Calculated properties

Formula; Space group; Method; Remark; Result
N4ScTi3; Cmmm; r²SCAN; -; "volume of the conventional unit cell 157.8 Å³; number of formula units Z 2"
Bi2ClF5; Cm; optB86b-vdW; -; volume of the conventional unit cell (16 atoms) 264.0 Å³
F2NbS2; P-1; PET-MAD-S 1.6+D3(BJ) (machine-learned potential); -; "volume of the conventional unit cell 163.6 Å³; number of atoms in the cell 10"
ZrGeTe4; Cmc21; optB86b-vdW; -; "volume of the conventional unit cell (Z = 4) 708.0 Å³; volume per atom 29.50 Å³"
Ag3GaO5Sn; C2/m; r2SCAN+rVV10; -; "volume of the conventional unit cell 570.4 Å³; number of formula units Z 4; volume per atom 14.26 Å³"
RuCo2Ag; P3m1; r²SCAN; -; volume of the conventional unit cell (Z = 1) 52.93 Å³
CaNi2O4; Pnma; r2SCAN+U; -; "volume of the conventional unit cell 276.1 Å³; number of formula units Z 4"
manganese tetrafluoride (MnF4); P42/mnm; r2SCAN+U+rVV10; -; "volume of the conventional unit cell 233.0 Å³; number of formula units Z 4"
Co3CuNi3Pt; Fmmm; r²SCAN; -; "volume of the conventional unit cell 739.7 Å³; number of atoms in the cell 64; volume per atom 11.56 Å³"
Mo2NbTi; Pm; OFR2; -; "volume of the conventional unit cell 64.19 Å³; number of formula units Z 1; volume per atom 16.05 Å³"
Ge2Li4OS5; Cm; r²SCAN; -; "volume of the conventional unit cell 434.3 Å³; number of atoms in the cell 24"
Pd2Te3; R-3m; r²SCAN; -; "volume of the conventional unit cell (hexagonal axes) 724.5 Å³; number of atoms in the cell 30"
Na2Ge(OH)6; R-3; r2SCAN+rVV10; -; volume of the conventional unit cell (hexagonal axes, 45 atoms) 373.0 Å³
cubic aluminum phosphide; -; LAK; -; volume of the conventional unit cell (8 atoms) 166.1 Å³
YLuH2O2S2; Pm; r²SCAN; -; "volume of the conventional unit cell 120.5 Å³; number of atoms in the cell 8"
OPTa; P21/c; GGA-PBEsol; doubtful: it relaxed to a cell whose proportions differ from the given one's by over 8%; "volume of the conventional unit cell 167.7 Å³; number of atoms in the cell 12; volume per atom 13.97 Å³"
LiLuS2; R-3m; r2SCAN+D4; -; "volume of the conventional unit cell (hexagonal axes, 12 atoms) 229.9 Å³; volume per atom 19.16 Å³"
indium fluoride (InF3); Im-3; r²SCAN; -; "volume of the conventional unit cell (Z = 8) 513.9 Å³; volume per atom 16.06 Å³"
AlBi6In5; P-4m2; GGA-PBEsol; -; "volume of the conventional unit cell 344.4 Å³; number of formula units Z 1; volume per atom 28.70 Å³"
MnPdCoNi5; Amm2; PET-OMat-S (machine-learned potential); -; "volume of the conventional unit cell 186.9 Å³; number of atoms in the cell 16"
FeLiSe2; P63mc; SevenNet-0 (machine-learned potential); -; volume of the conventional unit cell (Z = 2) 138.6 Å³
Sc5MnAl2C2; I4/mmm; r²SCAN; -; volume of the conventional unit cell (20 atoms) 348.3 Å³
BeCd2S4Zn; R3m; GGA-PBEsol; -; "volume of the conventional unit cell (hexagonal axes) 494.2 Å³; number of atoms in the cell 24"
La4P3Sb; Cmmm; r²SCAN; -; "volume of the conventional unit cell 475.8 Å³; number of formula units Z 2"
Zr6ScGa2C3; C2/m; BEEF-vdW; -; "volume of the conventional unit cell 421.5 Å³; number of atoms in the cell 24"
CoPdSi2; P4mm; LDA; -; "volume of the conventional unit cell (4 atoms) 48.76 Å³; volume per atom 12.19 Å³"
tantalum carbide (TaC); P63/mmc; r²SCAN; -; "volume of the conventional unit cell 135.4 Å³; number of atoms in the cell 12"
Li2Ni3Cu3; R32; r²SCAN; -; volume of the conventional unit cell (hexagonal axes, Z = 6) 533.3 Å³
Br2CsI4Rb; R-3m; GGA-PBEsol; -; "volume of the conventional unit cell (hexagonal axes) 1008 Å³; number of formula units Z 3; volume per atom 41.99 Å³"
La2ScN3; C2/m; r²SCAN; -; "volume of the conventional unit cell (Z = 4) 384.7 Å³; volume per atom 16.03 Å³"
cubic zirconia; -; r2SCAN+D4; -; volume of the conventional unit cell (Z = 4) 131.0 Å³
NaInO2; R3m; GGA-PBEsol; -; "volume of the conventional unit cell (hexagonal axes, Z = 3) 152.3 Å³; volume per atom 12.69 Å³"